Simulation summary

| Formula | Symmetry | Functional | Absorption of a small sphere in water (400 to 700 nm) [μm²/μm³] | Absorption of a small sphere in water (700 to 1350 nm) [μm²/μm³] |
|---|---|---|---|---|
| Sr₂Cu₆P₃ | P6̄2m | DFT-r2SCAN | 15 | 5.9 |
| YPd₆Cu₅ | Cmmm | DFT-r2SCAN | 15 | 6.0 |
| Ca2Cu3Ge5 | Ibam | DFT-r2SCAN | 14 | 4.9 |
| Y3Rh8Sn | R3m | DFT-r2SCAN | 14 | 3.0 |
| YNi3Al9 | R32 | DFT-r2SCAN | 8.8 | 4.1 |
| Zr2CuAu3Al2 | P3m1 | DFT-r2SCAN | 12 | 4.7 |
| Hf₂Rh₅As | Pbam | DFT-r2SCAN | 9.2 | 3.1 |
| Ir₂ZnGa₂ | P4/mbm | DFT-r2SCAN | 17 | 6.8 |
| Ti₄GaSi | P4/mcc | DFT-r2SCAN | 16 | 5.4 |
| Ti6MoIr5 | Cmmm | DFT-r2SCAN | 8.8 | 4.2 |
| PdAu₆ | R3̄m | DFT-r2SCAN | 27 | 3.3 |
| filled skutterudite CaRu₄As₁₂ | - | DFT-r2SCAN | 5.4 | 3.9 |
| Pd₅PtCu₂ | Pbam | DFT-r2SCAN | 15 | 3.2 |
| SrPdBi₂ | Cmcm | r2SCAN+rVV10 | 21 | 7.4 |
| Sr₄Ag₂Au₅ | P2/m | DFT-r2SCAN | 26 | 11 |
| Sc₂AgZn₁₆ | R3m | DFT-r2SCAN | 10 | 5.2 |
| Hg₂Tl₆Sb | P6̄2m | DFT-r2SCAN | 12 | 4.1 |
| PtCu₄Au₂ | I4/mmm | DFT-r2SCAN | 22 | 4.5 |
| Pd₃Au₂Zn₂ | R3̄m | DFT-r2SCAN | 21 | 5.8 |
| ScHf₂Rh₂ | Cmcm | DFT-r2SCAN | 19 | 5.2 |
| Mg₂ZnSn | P4/mmm | DFT-r2SCAN | 6.5 | 4.6 |
| Y₂ZnB₂ | Cmmm | DFT-r2SCAN | 16 | 10 |
| V₁₂Ge₃As | Pmmm | DFT-r2SCAN | 10 | 3.3 |
| MgMnRuGa | F-43m | DFT-r2SCAN | 17 | 5.7 |
| Ni₃Zn₂Ga | P4/mmm | DFT-r2SCAN | 25 | 6.0 |
| Zr₂NbRh₅ | Pbam | DFT-r2SCAN | 9.6 | 4.1 |
| Sc2CuAu3 | P4mm | DFT-r2SCAN | 15 | 6.9 |
| Ti3WC4 | I4/mmm | DFT-r2SCAN | 10 | 10 |
| SrIrAs | I41md | DFT-r2SCAN | 21 | 7.4 |
| Sr₄Bi₂Sb | I4̄2d | r2SCAN+rVV10 | 8.3 | 9.0 |
| Ti3NSe | Cmcm | DFT-r2SCAN | 17 | 4.8 |
| CaAu₈Ga₂ | C2/m | DFT-r2SCAN | 17 | 3.3 |